{"compound": "ScZr2Ge", "space_group": "Cmcm, orthorhombic", "method": "GGA-PBEsol", "net magnetic moment [μB/formula unit]": 0.00}